| formula | symmetry | case | method | remark | magnetization M [μB/atom] |
|---|---|---|---|---|---|
| Cr3SiSr | P2_1/m, No. 11 | - | r2SCAN meta-GGA | - | 0.00 |
| MoN2Sc | P-1, No. 2 | - | r2SCAN meta-GGA | - | 0.00 |
| Al3FeSi2Y3 | P-62m, No. 189 | - | r2SCAN meta-GGA | - | 0.00 |
| I3InMn | - | (110)-cut slab, ca. 8 Å thick, in the ordered crystal's own setting | DFT-LDA | not the ground state | 1.00 |